Simulation summary

Fe4Pt5Al [P4/mmm] was studied in DFT-r2SCAN (remark: metallic, and in good metals electrons carry most of the heat), where its K/G equals 2.32, its longitudinal elastic wave velocity (v_l) equals 4.81 km s⁻¹, its v_t equals 2.52 km s⁻¹, its average acoustic velocity equals 2.81 km s⁻¹, its Debye temperature (Θ_D) equals 348 K and its minimum lattice thermal conductivity κ_min equals 0.94 W/m-K. Within r2SCAN+U, Mn3Fe(PO4)4 [Pm] is found to have a K/G of 1.32, a longitudinal elastic wave velocity (v_l) of 5.44 km s⁻¹, a v_t of 3.34 km s⁻¹, an average acoustic velocity of 3.69 km s⁻¹, a Debye temperature (Θ_D) of 487 K and a minimum lattice thermal conductivity κ_min of 1.3 W/m-K. Within DFT-r2SCAN, Sr2Pt4InGa3 [P-4m2] (remark: metallic, and in good metals electrons carry most of the heat) is found to have a K/G of 7.24, a longitudinal elastic wave velocity (v_l) of 3.41 km s⁻¹, a v_t of 1.16 km s⁻¹, an average acoustic velocity of 1.32 km s⁻¹, a Debye temperature (Θ_D) of 144 K and a minimum lattice thermal conductivity κ_min of 0.42 W/m-K. Sr2Pd3Si2 [C2/m] was studied in DFT-r2SCAN (remark: metallic, and in good metals electrons carry most of the heat), where its K/G equals 2.42, its longitudinal elastic wave velocity (v_l) equals 4.19 km s⁻¹, its v_t equals 2.17 km s⁻¹, its average acoustic velocity equals 2.42 km s⁻¹, its Debye temperature (Θ_D) equals 261 K and its minimum lattice thermal conductivity κ_min equals 0.62 W/m-K. Yb(SeO3)F [P21/c] was studied in DFT-r2SCAN, where its K/G equals 1.48, its longitudinal elastic wave velocity (v_l) equals 4.48 km s⁻¹, its v_t equals 2.67 km s⁻¹, its average acoustic velocity equals 2.96 km s⁻¹, its Debye temperature (Θ_D) equals 373 K and its minimum lattice thermal conductivity κ_min equals 0.98 W/m-K. Al5MgSc2 [Amm2, No. 38] was studied in DFT-r2SCAN (remark: metallic, and in good metals electrons carry most of the heat), where its K/G equals 1.44, its longitudinal elastic wave velocity (v_l) equals 7.40 km s⁻¹, its v_t equals 4.44 km s⁻¹, its average acoustic velocity equals 4.92 km s⁻¹, its Debye temperature (Θ_D) equals 560 K and its minimum lattice thermal conductivity κ_min equals 1.3 W/m-K. RhNiW [Imm2, No. 44] was studied in DFT-r2SCAN (remark: metallic, and in good metals electrons carry most of the heat), where its K/G equals 2.47, its longitudinal elastic wave velocity (v_l) equals 5.60 km s⁻¹, its v_t equals 2.87 km s⁻¹, its average acoustic velocity equals 3.22 km s⁻¹, its Debye temperature (Θ_D) equals 404 K and its minimum lattice thermal conductivity κ_min equals 1.1 W/m-K. PtIr3Sc4 [P4/mmm, No. 123] was studied in DFT-r2SCAN (remark: metallic, and in good metals electrons carry most of the heat), where its K/G equals 2.46, its longitudinal elastic wave velocity (v_l) equals 4.76 km s⁻¹, its v_t equals 2.44 km s⁻¹, its average acoustic velocity equals 2.74 km s⁻¹, its Debye temperature (Θ_D) equals 318 K and its minimum lattice thermal conductivity κ_min equals 0.82 W/m-K.